Simulation summary

compound	symmetry	functional	result
GaAlP2	P-4m2	WC	unit cell volume 82.20 Å³; number of formula units Z 1
rhombohedral Co2 Fe2 In1	R-3m, rhombohedral	r²SCAN	unit cell volume (hexagonal axes, Z = 3) 196.4 Å³; volume per atom 13.10 Å³
rhombohedral Ga1 P1	R-3m, rhombohedral	GFN1-xTB (tight binding)	unit cell volume (hexagonal axes, Z = 6) 282.6 Å³
monoclinic Al2 Ge2 O7	C2/m, monoclinic	HSE06	unit cell volume 234.3 Å³; number of formula units Z 2
monoclinic F2 H3 N1 P2	Cc, monoclinic	r2SCAN+D3	unit cell volume (32 atoms) 433.9 Å³
A15 Nb₃Bi	-	r²SCAN	unit cell volume (8 atoms) 153.4 Å³; volume per atom 19.18 Å³
fluorite-type PtAl₂	-	revPBE	unit cell volume (12 atoms) 215.3 Å³; volume per atom 17.94 Å³
Rb4MnCu3F12	Amm2	PBE+U	unit cell volume 588.4 Å³; number of formula units Z 2; volume per atom 14.71 Å³
Li2ZrO3	Cmmm	HSE06	unit cell volume 128.3 Å³; number of atoms in the cell 12
6H-Ba₄Ta₂O₉	P6₃/m, hexagonal	r²SCAN	unit cell volume 531.6 Å³; number of formula units Z 2
trigonal Cs1 P2 Rb1 Zn2	P-3m1, trigonal	vdW-DF	unit cell volume 174.0 Å³; number of formula units Z 1
KAg3Cl4	Pm-3m	PET-OMAD-S (machine-learned potential)	unit cell volume (8 atoms) 177.6 Å³; volume per atom 22.20 Å³
tetragonal Co8 Mo3 Ti1	P-4m2, tetragonal	PBEsol	unit cell volume (Z = 1) 139.6 Å³
orthorhombic B1 Ta1	Cmcm, orthorhombic	r²SCAN	unit cell volume 89.84 Å³; number of atoms in the cell 8
Bi5Sb3S12	Pm	rev-vdW-DF2	unit cell volume 493.8 Å³; number of formula units Z 1
trigonal Mo1 S1 Te1	P-3m1, trigonal	PBE+D3(BJ)	unit cell volume (Z = 2) 123.4 Å³
Si7C	P-43m	r²SCAN	unit cell volume 138.4 Å³; number of atoms in the cell 8
HoWO4Br	P-1	r²SCAN	unit cell volume 494.5 Å³; number of atoms in the cell 28
C15 ZrV₂	-	PET-OMat-S (machine-learned potential)	unit cell volume (Z = 8) 396.8 Å³
tetragonal I4 Li2 Mg1	P-42m, tetragonal	PBEsol	unit cell volume 247.9 Å³; number of formula units Z 1
EuTl3	Pm-3m	r²SCAN	unit cell volume (Z = 1) 114.2 Å³
tetragonal Ag1 Li1 N2 Sr2	P4₂/mnm, tetragonal	r²SCAN	unit cell volume 224.0 Å³; number of formula units Z 2; volume per atom 18.67 Å³
orthorhombic Mo1 Ta1 W1	Amm2, orthorhombic	r²SCAN	unit cell volume (Z = 4) 197.4 Å³
monoclinic Se3 Sn1 Te1 Zn3	Pm, monoclinic	r²SCAN	unit cell volume 211.9 Å³; number of atoms in the cell 8
triclinic C₆H₆BIO₂	P-1, triclinic	r2SCAN+rVV10	unit cell volume (32 atoms) 370.2 Å³; volume per atom 11.57 Å³
monoclinic Cr1 Cu16 Fe8 Se32 Si7	C2, monoclinic	r²SCAN	unit cell volume 2698 Å³; number of atoms in the cell 128; volume per atom 21.08 Å³
triclinic Au8 Br8 Cs8 I15 Mn1	P1, triclinic	r2SCAN+rVV10	unit cell volume (Z = 1) 1534 Å³
BeAg2SiTe3S	P1	r²SCAN	unit cell volume 204.8 Å³; number of formula units Z 1
trigonal As4 Ga1 In3	P-3m1, trigonal	r²SCAN	unit cell volume 177.8 Å³; number of formula units Z 1
HfZr2TiO8	Pm	MACE-MPA-0 (machine-learned potential)	unit cell volume 246.4 Å³; number of formula units Z 1; volume per atom 20.53 Å³
NiMoP2	P63/mmc	r²SCAN	unit cell volume (Z = 2) 107.0 Å³
chalcopyrite CuAlSe2	I-42d	r2SCAN+D3(BJ)	unit cell volume (Z = 4) 341.5 Å³